Formula & Space group & measured & Functional & Remark & Result \\
\hline
WOF$_4$ (tungsten(VI) oxytetrafluoride) & P$\bar{1}$ & WOF4 (C2/m): formation enthalpy = -1394.4 kJ/mol (298.15 K) & r2SCAN+D3 & D3 may have made this false & energy of formation -2.77 eV per atom \\
MnBr$_2$Cl$_2$ & C2/c & - & HSE & - & sizes of the largest moments within atomic spheres (Mn) 3.77 μB; sizes of the largest moments within atomic spheres (Br) 0.10 μB \\
Rb2CaCdSb2 & Ibam & - & r2SCAN+rVV10 & - & energy of formation -0.76 eV per atom \\
MoNaK$_2$O$_3$F$_3$ & P4$_2$nm & - & r²SCAN & - & energy above hull 57 meV/atom; cohesive energy 4.56 eV/atom; density 3.40 g/cm³ \\